{"compound": "MgTiPt2Bi2", "space_group": "I-42d", "method": "DFT (r2SCAN)", "bulk modulus [GPa]": 109}
{"compound": "Cs2TcF6", "space_group": "P-3m1", "system": "temperature: 300 K", "method": "DFT (r2SCAN)", "frequency below which heat is carried (50%) [cm-1]": 44, "frequency below which heat is carried (90%) [cm-1]": 111}
{"compound": "RaCuCmS3", "space_group": "Cmcm", "method": "hybrid DFT (HSE06)", "calculated band gap [eV]": 2.2}
{"compound": "Sc2Zr3", "space_group": "R-3m", "method": "DFT (r2SCAN)", "permittivity at 633 nm (ε1)": -4.4, "permittivity at 633 nm (ε2)": 17}
{"compound": "PbSnSe2", "space_group": "P4/mmm", "system": "-0.8% biaxial strain in the (001) plane", "method": "DFT (r2SCAN)", "lowest optical phonon at the zone centre (negative if imaginary) [cm⁻¹]": -71.52}
{"compound": "NdHo3S6", "space_group": "P2_1/m", "method": "DFT (r2SCAN)", "remark": "without LO-TO splitting", "highest zone-center phonon [cm⁻¹]": 347}
{"compound": "MgCdHg2S4", "space_group": "Pmm2", "method": "hybrid DFT (HSE06)", "volume [Å³ per atom]": 25}
{"compound": "Ba2CrWO6", "space_group": "I4/mmm", "method": "r2SCAN+U", "gap slope with pressure [meV/GPa]": -85.5, "calculated gap slope with log volume [eV]": 10.3, "calculated least direct gap slope with log volume [eV]": 9.14, "log moment slope with log volume": 0.18, "hydrostatic bulk modulus [GPa]": 120}
{"compound": "WO3", "space_group": "Pbcn", "system": "F on O's site, site 8d at 0.22 0.49 0.01", "method": "hybrid DFT (HSE06)", "remark": "further charges may be stable", "transition level above valence band (+1/0) [eV]": 2.88, "transition level below conduction band (+1/0) [eV]": 0.00}
{"compound": "Ba4SeSI2", "space_group": "P2/m", "method": "r2SCAN+rVV10", "shear modulus [GPa]": 17.5, "Young's modulus [GPa]": 44.9, "Poisson ratio": 0.28, "density [g/cm³]": 5.05, "hydrostatic bulk modulus [GPa]": 34.3, "universal anisotropy index": 3.0}
{"compound": "CaLa2Te4", "space_group": "P2/m", "method": "r2SCAN+rVV10", "rms displacement along one axis at 298 K (Ca) [Å]": 0.113, "rms displacement along one axis at 298 K (La) [Å]": 0.106, "rms displacement along one axis at 298 K (Te) [Å]": 0.110}
{"compound": "Yb3LuCo8", "space_group": "P-4m2", "method": "optB88-vdW", "remark": "doubtful: it includes the strain energy of another functional's geometry", "energy of mixing from YbCo2 and LuCo2 in the Fd-3m structure [meV/atom]": -12.82}
{"compound": "Sr3P6O6N8", "space_group": "P-3", "system": "electrons", "method": "HSE06 + SOC", "highest power factor over relaxation time (with a coefficient of at least 100 microvolt per K, 300 K) [×10¹⁰ W/(m K² s)]": 3.1, "highest power factor over relaxation time (with a coefficient of at least 100 microvolt per K, 600 K) [×10¹⁰ W/(m K² s)]": 13}
{"compound": "YPt3As", "space_group": "I4mm", "method": "DFT (r2SCAN)", "shear modulus [GPa]": 50.8, "Young's modulus [GPa]": 138, "Poisson ratio": 0.36, "density [g/cm³]": 13.6, "hydrostatic bulk modulus [GPa]": 167, "universal anisotropy index": 0.61}
{"compound": "TaMn3Pt12", "space_group": "P4/mmm", "method": "DFT (r2SCAN)", "states at Fermi level with spin-orbit coupling [per eV per atom]": 0.64, "cohesive energy with spin-orbit coupling [eV/atom]": 5.51}
{"compound": "YAlO3(001) (Pnma)/GeSe(001) (Pnma) interface", "method": "r2SCAN+rVV10 with HSE06 band edges", "valence offset (film less substrate) [eV]": -2.79, "conduction offset (film less substrate) [eV]": 3.24}
{"compound": "YRuSn3", "space_group": "I4mm", "system": "99Ru Mössbauer spectrum", "method": "DFT (r2SCAN)", "isomer shift against Ru metal (Ru) [mm/s]": -0.49, "quadrupole coupling (Ru) [mm/s]": -0.07, "field gradient Vzz (Ru) [×10²¹ V/m²]": -0.89, "field gradient's asymmetry (Ru)": 0.00}
{"compound": "NiCo3Se4", "space_group": "P-43m", "method": "DFT (r2SCAN)", "field gradient Vzz (Ni) [×10²¹ V/m²]": -0.08, "field gradient's asymmetry (Ni)": 0.00, "quadrupole coupling size (Ni) [MHz]": 0.297, "highest NQR line (Ni) [MHz]": 0.149, "field gradient Vzz (Co) [×10²¹ V/m²]": 6.46, "field gradient's asymmetry (Co)": 0.21}
{"compound": "BiScTe3", "space_group": "R3m", "method": "r2SCAN + SOC", "remark": "The undoped crystal's own electrons and holes change the coefficient by 10 μV/K or more up to 10¹⁹ per cm³ at 300 K, up to 10¹⁹ at 600 K and up to 10²⁰ at 900 K, and the second set's often at heavier doping and lower temperature too. Those values hang on the gap, and on giving electrons and holes the same relaxation time. r2SCAN usually makes a gap too narrow. HSE06 gives these bands a gap of 0.02 eV", "undoped Seebeck coefficient (600 K) [μV/K]": 14, "undoped Seebeck coefficient (900 K) [μV/K]": 30}
{"compound": "SrHfGeO5", "space_group": "C2/c", "system": "holes", "method": "HSE06 + SOC", "Seebeck coefficient at 600 K (doping 1e+18 per cm³) [μV/K]": 741, "Seebeck coefficient at 600 K (doping 1e+19 per cm³) [μV/K]": 543, "Seebeck coefficient at 600 K (doping 1e+20 per cm³) [μV/K]": 345, "Seebeck coefficient at 600 K (doping 1e+21 per cm³) [μV/K]": 148}
{"compound": "MnZn13", "space_group": "C2/m", "method": "DFT (r2SCAN)", "shear modulus [GPa]": 33.1, "Young's modulus [GPa]": 87.7, "Poisson ratio": 0.33, "density [g/cm³]": 7.44, "hydrostatic bulk modulus [GPa]": 81.6}
{"compound": "InMoN2", "space_group": "R-3m", "method": "DFT (r2SCAN)", "density of states within about 0.2 eV of the Fermi level [states/eV per atom]": 0.583, "mean Fermi velocity [10⁵ m/s]": 3.894}
{"compound": "MoTeS", "space_group": "R3m", "method": "r2SCAN+rVV10", "distance to the next valence band [eV]": 1.42}
{"compound": "Ru3Rh2Al5", "space_group": "P2/m", "system": "cell parameters taken from Ru3Ni2Al5", "method": "r2SCAN+rVV10", "density of states within about 0.2 eV of the Fermi level [states/eV per atom]": 0.508}
{"compound": "marcasite-type ruthenium diphosphide", "space_group": "Pnnm", "method": "hybrid DFT (HSE06)", "calculated band gap [eV]": 1.1, "lab value": "optical gap = 0.8 eV (298 K)"}
{"compound": "Au3PS4", "space_group": "P-43m", "method": "LDA+SOC", "remark": "doubtful: it includes the strain energy of another functional's geometry", "formation energy [eV per atom]": 0.0}
{"compound": "CrRu2Rh6", "space_group": "C2/m", "system": "+2.4% (001) biaxial strain", "method": "DFT (r2SCAN)", "density of states within about 0.2 eV of the Fermi level [states/eV per atom]": 1.118, "mean in-plane stress, positive in tension [GPa]": 12.00}
{"compound": "BaLa4S5", "space_group": "C2/m", "method": "r2SCAN+rVV10", "formation energy [eV per atom]": -2.4}
{"compound": "InGa3TeSe2S", "space_group": "Pm", "method": "r2SCAN+D3(BJ)", "electron effective mass [electron masses]": 0.17}
{"compound": "Cu2HgSnTe4", "space_group": "I-42m", "system": "molybdenum-on-mercury substitution (MoHg), 1/4 substitution", "method": "SevenNet-0 (machine-learned potential)", "substitution energy [eV]": 1.5}
{"compound": "Y4Rh2CuGa", "space_group": "P4/mmm", "method": "DFT (r2SCAN)", "field gradient Vzz (Y) [×10²¹ V/m²]": -0.28, "field gradient's asymmetry (Y)": 1, "field gradient Vzz (Cu) [×10²¹ V/m²]": 0.11, "field gradient's asymmetry (Cu)": 0.00, "quadrupole coupling size (Cu) [MHz]": 0.575, "highest NQR line (Cu) [MHz]": 0.287}
{"compound": "CrMnRuGe", "space_group": "F-43m", "method": "DFT (r2SCAN)", "wavelength (dip in reflectance) [nm]": 460, "reflectance (dip in reflectance) [%]": 44}